{"compound": "AgBHg2Se4", "space_group": "I-4, #82", "method": "PET-OMat-S+D3(BJ) (machine-learned potential)", "unit cell volume [Å³]": 382.5, "number of atoms in the cell": 16, "volume per atom [Å³]": 23.91}
{"compound": "HfWGa intermetallic", "space_group": "Imma, #74", "method": "HISS", "unit cell volume [Å³]": 208.0, "number of atoms in the cell": 12}